Simulation summary

- monoclinic sodium lithium uranium oxide Na₃Li₂UO₆ [C2/m, No. 12]: DFT-HSE06 sizes of the largest moments within atomic spheres (O) 0.23 μB
- PbS [P63mc]: r2SCAN+rVV10 rms displacement along one axis at 298 K (Pb) 0.126 Å, rms displacement along one axis at 298 K (S) 0.126 Å